DFT results

We ran r2SCAN+U on tetragonal CuCrAsO6 (P42nm) and found that its ΔEf is -1.39 eV atom⁻¹.
We ran optB86b-vdW on monoclinic Y2Zr2O7 (yttrium zirconium oxide) (C2/m) (remark: doubtful: it includes the strain energy of another functional's geometry) and found that its ΔEf is -3.66 eV atom⁻¹. In the lab, Y2Zr2O7 (Fm-3m) shows a formation enthalpy of -985.18 kcal/mol (298 K).
When monoclinic BaBi2O4 (barium bismuth oxide) (C2/c) is calculated with r2SCAN+rVV10, the ΔEf is -1.84 eV atom⁻¹.
When trigonal Tl3Ca2HgF9 (thallium calcium mercury fluoride) (P-3m1) is calculated with r2SCAN, the ΔEf is -2.74 eV atom⁻¹.
When orthorhombic MgSnSe (magnesium tin selenide) (Imm2) is calculated with r2SCAN+rVV10, the ΔEf is -0.92 eV atom⁻¹.
When monoclinic Zn3FeB6O13 (Cm) is calculated with r2SCAN+U, the ΔEf is -2.37 eV atom⁻¹.
When triclinic C2H12F6N2O6P2U2 (P-1) is calculated with r2SCAN+rVV10, the ΔEf is -1.78 eV atom⁻¹.
When tetragonal TlSe is calculated with BEEF-vdW, the ΔEf is -0.28 eV atom⁻¹. Experiment gives TlSe (I4/mcm) a formation enthalpy of -61 kJ/mol (α, 298.15 K, electrochemical cell).